Compound & Space group & Case & Functional & Theoretical mismatch between the G0W0 gap and 2.3 eV [eV] \\
\hline
CsLuZnTe₃ & Cmcm & start: r²SCAN & derived from G0W0 from r²SCAN & 0.35 \\